PBEsol+D3 gives a two-dimensional (2D) nanosheet of β-indium(II) selenide (3 layers thick) a cleavage energy of 0.4 J m⁻².
LDA gives a two-dimensional (2D) nanosheet of 2H-tantalum(IV) sulfide (3 layers thick) a cleavage energy of 0.3 J m⁻².
PBE+D3(BJ) gives a two-dimensional (2D) nanosheet of Cd1 S3 Sn1 (R3m) (1L) a cleavage energy of 0.5 J m⁻².
PBE+D3(BJ) predicts that a two-dimensional (2D) nanosheet of Mo1 S6 W2 (Cm) (2 layers thick) has a cleavage energy of 0.6 J m⁻².
PET-MAD-S 1.6+D3(BJ) (machine-learned potential) predicts that a two-dimensional (2D) nanosheet of ordered WS0.5Se1.5 (C2/m) (2 layers thick) has a cleavage energy of 0.5 J m⁻².
r²SCAN+D3(BJ) predicts that a two-dimensional (2D) nanosheet of aluminium antimonide (R-3m) (2 layers thick) (remark: doubtful: two programs disagree under rev-vdW-DF2) has a cleavage energy of 0.5 J m⁻².
PET-OMAD-S+D3(BJ) (machine-learned potential) predicts that a two-dimensional (2D) nanosheet of Mo2 S6 W1 (Cm) (1L) has a cleavage energy of 0.9 J m⁻².
LDA predicts that a sheet of beta-GaSe (P63/mmc) (2 layers) has a cleavage energy of 0.2 J m⁻².
PBE+D3(BJ) gives a two-dimensional (2D) nanosheet of red mercury(II) iodide (3 layers thick) a cleavage energy of 0.2 J m⁻².
PBE+D3(BJ) predicts that a sheet of BiSb3Te6 (Cm) (1 layer) has a cleavage energy of 0.5 J m⁻².
r²SCAN+rVV10 predicts that a two-dimensional (2D) nanosheet of Se4 Sn1 Ta1 (P2/m) (2 layers thick) has a cleavage energy of 0.3 J m⁻².
LDA gives a two-dimensional (2D) nanosheet of GST-124 (R3m) (1L) a cleavage energy of 0.4 J m⁻².
PBE+D3(BJ) gives a two-dimensional (2D) nanosheet of Sb2 Se1 Te2 (R3m) (3 layers thick) a cleavage energy of 0.5 J m⁻².
PBE+D3(BJ) gives a sheet of Ga2TeSe (R3m) (3 layers) a cleavage energy of 0.3 J m⁻².
r²SCAN+rVV10 gives a two-dimensional (2D) nanosheet of Mo1 O8 V2 (Cm) (2 layers thick) a cleavage energy of 0.5 J m⁻².
rev-vdW-DF2 predicts that a two-dimensional (2D) nanosheet of C1 Ge1 Pb1 Te1 (P3m1) (1L) has a cleavage energy of 0.5 J m⁻².
PBE+D3(BJ) gives a two-dimensional (2D) nanosheet of S1 Se1 W1 (R3m) (4 layers thick) a cleavage energy of 0.7 J m⁻².
r²SCAN+D3(BJ) predicts that a sheet of GeCrTe3 (R-3) (2 layers) has a cleavage energy of 0.3 J m⁻².
r²SCAN+D3(BJ) predicts that a two-dimensional (2D) nanosheet of Pt1 S4 Sn1 (C2/m) (2 layers thick) has a cleavage energy of 0.3 J m⁻².
LDA predicts that a two-dimensional (2D) nanosheet of Bi5 Sb1 Te9 (Cm) (2 layers thick) has a cleavage energy of 0.3 J m⁻².
vdW-DF-cx gives a two-dimensional (2D) nanosheet of Br1 C1 Y1 (C2/m) (2 layers thick) a cleavage energy of 0.2 J m⁻².
r²SCAN+D3(BJ) predicts that a two-dimensional (2D) nanosheet of Hf1 S8 Sn3 (C2/m) (1L) has a cleavage energy of 0.3 J m⁻².
PBE+D3(BJ) predicts that a two-dimensional (2D) nanosheet of Mo2 S4 Se2 V1 (Cm) (2 layers thick) has a cleavage energy of 0.6 J m⁻².
PBE+D3(BJ) gives a two-dimensional (2D) nanosheet of ordered Hf0.5Ti0.5S2 (P2/m) (2 layers thick) a cleavage energy of 0.5 J m⁻².
RPBE+D3 gives a sheet of Al2PCl (Pmn21) (2 layers) a cleavage energy of 0.1 J m⁻².
LDA gives a sheet of VS2 (P-3m1) (2 layers) a cleavage energy of 0.3 J m⁻².
PBE+D3(BJ) gives a two-dimensional (2D) nanosheet of S1 Se1 Sn1 (P2/m) (5 layers thick) a cleavage energy of 0.4 J m⁻².
LDA gives a two-dimensional (2D) nanosheet of carbon (R-3m) (3 layers thick) a cleavage energy of 0.1 J m⁻².
MACE-MPA-0 (machine-learned potential) predicts that a two-dimensional (2D) nanosheet of Ga1 Sb1 Se2 Te1 (R3m) (3 layers thick) (remark: doubtful: it includes the strain energy of another functional's geometry) has a cleavage energy of 0.0 J m⁻².
PBE+D3(BJ) predicts that a two-dimensional (2D) nanosheet of S2 Se2 Sn1 Ti1 (Pm) (1L) has a cleavage energy of 0.4 J m⁻².
PBE+D3(BJ) predicts that a two-dimensional (2D) nanosheet of Se1 Te1 Zr1 (P3m1) (2 layers thick) has a cleavage energy of 0.5 J m⁻².
PET-OMat-S+D3(BJ) (machine-learned potential) predicts that a two-dimensional (2D) nanosheet of Bi2 O1 S2 (P4/nmm) (1L) has a cleavage energy of 0.7 J m⁻².